Simulation summary

crystal & symmetry & system & functional & remark & result \\
\hline
β-barium hexafluorozirconate & - & - & HSE06 hybrid DFT & - & lowest optical phonon at the zone centre (negative if imaginary) 37.98 cm⁻¹ \\
Sr2In6Cd & P-3m1 & - & HSE06 hybrid DFT & - & calculated band gap 0.00 eV \\
tin sesquiselenide (Sn2Se3) & #167 & - & r²SCAN+rVV10 & - & bulk modulus 56 GPa \\
amorphous Si68Mg32 oxide & - & - & r²SCAN+rVV10 & a learned potential made the glass & density 2.529 g/cm³; Young's modulus 75.429 GPa; mean coordination of the cations 4.164; mean bond length 1.757 Å; formation energy -2.963 eV/atom \\
V6O5F19 & #8 & - & r²SCAN+U+rVV10 and HSE06 & - & electronic permittivity 2.96; ionic permittivity 12.3; refractive index 1.72; birefringence 0.075; reflectance below the gap 0.070; electronic polarisability 33.6 Å³ per formula unit \\
(1 1 0) BaAgInP2 surface & #12 & d_slab = 8.1 Å & HSE06 hybrid DFT & - & calculated band gap 1.44 eV \\
YRuAl & #57 & - & r2SCAN meta-GGA & - & states at the Fermi level 0.64 per eV per atom \\
olivine magnesium orthogermanate & - & T = 600 K & r2SCAN meta-GGA & - & lattice thermal conductivity within one 100 nm grain (a) 2.2 W/(m K); lattice thermal conductivity within one 100 nm grain (b) 3.9 W/(m K); lattice thermal conductivity within one 100 nm grain (c) 3.9 W/(m K) \\
Sc2CoIn8 & #123 & - & r2SCAN meta-GGA & - & field gradient Vzz (Sc) 0.02 ×10²¹ V/m²; field gradient Vzz (Co) 1.17 ×10²¹ V/m²; field gradient's asymmetry (Co) 0.00; quadrupole coupling size (Co) 11.9 MHz; highest NQR line (Co) 2.55 MHz \\
Ba2Ag(BO3)2 & #12 & T = 600 K & r2SCAN meta-GGA & - & median speed (heat carriers along the best direction) 1.9 km/s; median lifetime (heat carriers along the best direction) 2.1 ps \\
MgRh2Ga & #123 & - & r2SCAN meta-GGA & - & mean Bader basin volume (Mg) 5.1 Å³; mean Bader basin volume (Rh) 20.0 Å³; mean Bader basin volume (Ga) 11.1 Å³ \\
Pt3GaSi2 & #11 & - & r2SCAN meta-GGA & - & interband ε2 (3 eV) 16; interband ε2 (5 eV) 9.0 \\
Sc2AlGeC & #123 & - & r2SCAN meta-GGA & - & formation energy -0.63 eV/atom \\
SrNb5Se8 & #12 & - & r2SCAN meta-GGA & - & net magnetic moment 0.00 μB/atom \\
3C-SiC(110)–AuAl2 interface & - & - & r²SCAN with HSE06 band edges & this method failed its lab check & electron barrier 0.83 eV; hole barrier 1.39 eV \\
La2Pd2In & #127 & - & r2SCAN meta-GGA & - & states at the Fermi level 0.62 per eV per atom \\
CaSn2As2 & #166 & spin polarization neglected & r²SCAN+rVV10 & - & density 5.47 g/cm³; cohesive energy 3.68 eV/atom; states at Fermi level 0.06 per eV per atom \\
Ra2CaSeO6 & #225 & - & r²SCAN shifted to the HSE06 gap & - & onset of direct absorption at 10 per μm 5.08 eV; direct absorption at 589 nm 0.00 per μm; efficiency of an ideal solar cell 0.5 μm thick by direct absorption 0.0 % \\
NiScON & #123 & - & r2SCAN meta-GGA & - & isochoric specific heat at 298 K 0.589 J/(g K) \\
Ba2In2Si3O10S & #29 & - & r2SCAN meta-GGA & - & net magnetic moment 0.00 μB/atom \\
TiSn7O16 & #71 & - & r2SCAN meta-GGA & - & rms displacement at 298 K (Ti, a) 0.065 Å; rms displacement at 298 K (Ti, b) 0.071 Å; rms displacement at 298 K (Ti, c) 0.056 Å; rms displacement at 298 K (Sn, a) 0.057 Å; rms displacement at 298 K (Sn, b) 0.058 Å; rms displacement at 298 K (Sn, c) 0.048 Å \\
Nb3Co2Ga3 & #189 & - & r2SCAN meta-GGA & - & volume 15.1 Å³/atom \\
Fe5Pt2PdNi2 & #123 & -1.2% biaxial strain parallel to (100) & MACE-MPA-0 (machine-learned potential) & - & volume 13.0 Å³/atom \\
SrZn2N2 & #164 & - & r2SCAN meta-GGA & - & elastic constant (C11) 225 GPa; elastic constant (C12) 55.8 GPa; elastic constant (C13) 75.2 GPa; elastic constant (C33) 238 GPa; elastic constant (C44) 86.1 GPa; elastic constant (C14) -6.8 GPa \\
Cs3LaSm2S6 & #12 & - & r²SCAN+rVV10 shifted to the HSE06 gap & 4f levels left out & onset of direct absorption at 1 per μm 3.46 eV; calculated onset above band gap 0.35 eV; onset of direct absorption at 10 per μm 3.64 eV; direct absorption at 589 nm 0.00 per μm; efficiency of an ideal solar cell 0.5 μm thick by direct absorption 1.3 % \\
LiInVCl6 & #163 & - & r²SCAN+U & - & calculated least direct gap 2.26 eV \\
Ti4V3Fe5 & #38 & - & r2SCAN meta-GGA & - & magnetisation 0.33 T; spin polarisation at Fermi level 23 % \\
Bi2Ge3Te6 & #166 & electrons as charge carriers & r²SCAN + SOC & The undoped crystal's own electrons and holes change the coefficient by 10 μV/K or more up to 10¹⁹ per cm³ at 300 K, up to 10¹⁹ at 600 K and up to 10²⁰ at 900 K, and the second set's often at heavier doping and lower temperature too. Those values, of which some even have their sign reversed, hang on the gap, and on giving electrons and holes the same relaxation time. r2SCAN usually makes a gap too narrow. HSE06 gives these bands a gap of 0.19 eV & Seebeck coefficient at 600 K (doping 1e+18 per cm³) 124 μV/K; Seebeck coefficient at 600 K (doping 1e+20 per cm³) -90 μV/K; Seebeck coefficient at 600 K (doping 1e+21 per cm³) -107 μV/K \\
Cr3Ga & Pm-3n & j: 0.78, double counting: fixed, bands: pbesol, kelvin: 600 & PBEsol+DMFT at 600 K with J = 0.78 eV and a fixed double counting & - & magnetic ions' share of the states at the poorer edge of the gap by DMFT, taken as 0 if there is no gap or a wide band sets it 0.00 % \\
V3Ni4Ga2 & #164 & - & r2SCAN meta-GGA & - & field gradient Vzz (Ga) -2.04 ×10²¹ V/m²; field gradient's asymmetry (Ga) 0.00; quadrupole coupling size (Ga) 8.45 MHz; highest NQR line (Ga) 4.23 MHz \\
copper manganite (CuMn2O4) & #141 & (1 0 1) facet, outermost layer half a plane of Mn, subsurface Cu & r2SCAN meta-GGA & - & outer atoms move out from slab middle (Mn) -0.01 Å \\
(1 1 0) Ca2MnF6 surface & #136 & - & r²SCAN+U & - & surface ionization energy 5.91 eV \\